Calculated properties

1. monoclinic In$_5$GaAs$_5$P (Pm, #6): LDA volume of the unit cell 312.9 Å³, number of formula units Z 1
2. trigonal CdHg$_5$Se$_3$Te$_3$ (P3m1, #156): PET-OMAD-S (machine-learned potential) volume of the unit cell (Z = 1) 379.7 Å³
3. Tl3TaTe4 (I-43m): HSE06 volume of the unit cell 599.1 Å³, number of atoms in the cell 16
4. monoclinic W$_3$Si$_2$Ge$_4$ (C2, #5): SevenNet-0 (machine-learned potential) volume of the unit cell (Z = 2) 267.3 Å³, volume per atom 14.85 Å³
5. monoclinic NbW$_2$SiGe$_5$ (Cm, #8): PET-MAD-S 1.6 (machine-learned potential) volume of the unit cell (18 atoms) 272.5 Å³
6. Ra2LaRuO6 (Fm-3m): r²SCAN volume of the unit cell 646.8 Å³, number of formula units Z 4, volume per atom 16.17 Å³
7. ThZn2 (P6/mmm): PET-OMat-S (machine-learned potential) volume of the unit cell (Z = 1) 65.01 Å³, volume per atom 21.67 Å³
8. Y2Ti3WO12 (P21/c): r²SCAN volume of the unit cell (72 atoms) 823.0 Å³